Simulation summary

- Ga19P7Se13 (space group Cm), wavelength: 2090: at 2090 nm, r2SCAN carried to HSE06's gap by Miller's rule largest phase-matched effective d at 2090 nm 0.00 pm/V, phase-matched d²/n³ at 2090 nm 0.00 pm²/V², powder's d at 2090 nm 49.21 pm/V, largest d for like polarisations at 2090 nm 103.71 pm/V